Within DFT (PBE), Cs4Rb3GdO5 (space group R3) is found to have a crystal density of 4.19 g/cm3, an energy above the lowest-energy combination of other phases of 62 meV/atom and a cohesive energy of 3.29 eV/atom.